Computed values

Q: What does r²SCAN+rVV10 give for sodium trisulfide (space group No. 8)?
A: The dn_avg/dP is 45.56 10⁻³ per GPa, the maximum stress-optic coefficient is 56.6 per TPa, the maximum acousto-optic figure of merit M_2 for longitudinal waves is 126.87 10⁻¹⁵ s³/kg and the max. Brillouin FOM (n⁷p²/ρv) is 3359 10⁻⁹ m² s/kg.